KIn2I3 (I4/mmm) by r2SCAN+rVV10 -> occupied I 5p band center relative to the valence band maximum -2.60 eV
CeNb6Cl18 (R-3) by r2SCAN+U -> occupied Cl 3p band center relative to the valence band maximum -4.29 eV
KSrPuBr6 (P-31c) by r2SCAN+U -> occupied Br 4p band center relative to the valence band maximum -1.94 eV
Ga2SbP (P-4m2) by r2SCAN+rVV10 -> occupied Sb 5p band center relative to the valence band maximum -2.97 eV, occupation n_3p per P atom 3.7, occupied P 3p band center relative to the valence band maximum -3.69 eV
KSn2VCl8 (P-1) by r2SCAN+U+rVV10 -> occupied V 3d band center relative to the valence band maximum -2.05 eV, occupation n_3p per Cl atom 5.5, occupied Cl 3p band center relative to the valence band maximum -2.62 eV
LiTl2VCl5 (Cmc21) by r2SCAN+U+rVV10 -> occupied Cl 3p band center relative to the valence band maximum -3.53 eV
Rb2KGdI6 (C2) by r2SCAN+rVV10 -> occupied Gd 4f band center relative to the valence band maximum -4.42 eV, occupation n_5p per I atom 5.5, occupied I 5p band center relative to the valence band maximum -0.94 eV
Pb6SeS5 (C2/m) by r2SCAN+rVV10 -> occupied S 3p band center relative to the valence band maximum -2.75 eV
KAc5Se8 (I-4) by r2SCAN+rVV10 -> occupied Se 4p band center relative to the valence band maximum -1.58 eV
Rb2NpBr4Cl2 (C2/m) by r2SCAN+U -> occupied Br 4p band center relative to the valence band maximum -1.14 eV, occupation n_3p per Cl atom 5.4, occupied Cl 3p band center relative to the valence band maximum -1.71 eV
CsLiNpBr6 (P-31c) by r2SCAN+U -> occupied Br 4p band center relative to the valence band maximum -1.08 eV
NaNiPaSe3 (Cmcm) by r²SCAN -> occupied Se 4p band center relative to the valence band maximum -3.56 eV
Li2AgSbSe4 (I-4) by r2SCAN+rVV10 -> occupied Se 4p band center relative to the valence band maximum -2.10 eV
Cs3InCl4 (Cmcm) by r2SCAN+rVV10 -> occupied Cl 3p band center relative to the valence band maximum -2.14 eV
MgZnSi2As4 (I-4) by r²SCAN -> occupied As 4p band center relative to the valence band maximum -2.68 eV
KTlAgCl6 (C2) by r2SCAN+rVV10 -> occupied Ag 4d band center relative to the valence band maximum -3.10 eV, occupation n_3p per Cl atom 5.5, occupied Cl 3p band center relative to the valence band maximum -1.93 eV
K2TlSbI6 (R3) by r2SCAN+rVV10 -> occupied Sb 5s band center relative to the valence band maximum -8.63 eV, occupation n_5p per Sb atom 2.4, occupation n_5p per I atom 5.4, occupied I 5p band center relative to the valence band maximum -1.98 eV
In2Te5 (C2/m) by r2SCAN+rVV10 -> occupied Te 5p band center relative to the valence band maximum -2.40 eV
SrGa2Te4 (Cccm) by r2SCAN+rVV10 -> occupied Te 5p band center relative to the valence band maximum -1.92 eV
Cs2Li2SnBr6 (C2/m) by r2SCAN+rVV10 -> occupied Br 4p band center relative to the valence band maximum -2.09 eV
CaLaCuSe3 (Cmcm) by r2SCAN+rVV10 -> occupied Se 4p band center relative to the valence band maximum -2.50 eV
Ag14Sn2Te9 (P-1) by r2SCAN+rVV10 -> occupied Te 5s band center relative to the valence band maximum -11.53 eV, occupation n_5p per Te atom 4.6, occupied Te 5p band center relative to the valence band maximum -2.96 eV
RbKCeCl6 (P-31c) by r2SCAN+rVV10 -> occupied Ce 4f band center relative to the valence band maximum -0.60 eV, occupation n_3p per Cl atom 5.5, occupied Cl 3p band center relative to the valence band maximum -0.86 eV
Rb2NaPuCl6 (P21/c) by r2SCAN+U -> occupied Cl 3p band center relative to the valence band maximum -2.66 eV
Cs2InTiI6 (C2/m) by r2SCAN+U+rVV10 -> occupied Ti 3d band center relative to the valence band maximum -1.95 eV, occupation n_5p per I atom 5.5, occupied I 5p band center relative to the valence band maximum -2.14 eV
Cs2LiNpCl6 (Fm-3m) by r2SCAN+U -> occupied Cl 3p band center relative to the valence band maximum -3.19 eV
Rb2SiTe2S (P-1) by r2SCAN+rVV10 -> occupied Te 5p band center relative to the valence band maximum -1.05 eV, occupation n_3p per S atom 4.7, occupied S 3p band center relative to the valence band maximum -3.29 eV
KTl2CrCl6 (P21/c) by r2SCAN+U+rVV10 -> occupied Cr 3d band center relative to the valence band maximum -2.33 eV, occupation n_3p per Cl atom 5.5, occupied Cl 3p band center relative to the valence band maximum -1.97 eV
FeGaCl6 (Cm) by r2SCAN+U+rVV10 -> occupied Cl 3p band center relative to the valence band maximum -1.44 eV
Na2Cr2AsS6 (C2/m) by r²SCAN -> occupied S 3p band center relative to the valence band maximum -2.95 eV
Cs2Sn3Se7 (C2/c) by r2SCAN+rVV10 -> occupied Se 4p band center relative to the valence band maximum -1.58 eV
RbTlTe5 (Cm) by r2SCAN+rVV10 -> occupied Te 5s band center relative to the valence band maximum -11.17 eV, occupation n_5p per Te atom 4.2, occupied Te 5p band center relative to the valence band maximum -2.71 eV